revPBE gives cementite (iron carbide) a Fe spin moment of 1.93 Bohr magnetons.
Measurements on FePt3 (Pm-3m) find an ordered moment of 3.3 μB (Cu3Au type, for Fe, atomically ordered, neutron diffraction). r2SCAN+D3 predicts that L12 FePt₃ has a Fe spin moment of 3.59 Bohr magnetons and a Pt spin moment of 0.16 Bohr magnetons.